First-principles data

ThAsSe in P4/nmm was studied in r2SCAN+rVV10, where its crystallographic density D$_{x}$ equals 8.85 g/cm3, its formation energy with respect to competing phases equals 7 meV per atom, its cohesive energy per atom equals 5.70 eV/atom and its density of states at the Fermi level equals 0.33 per eV per atom.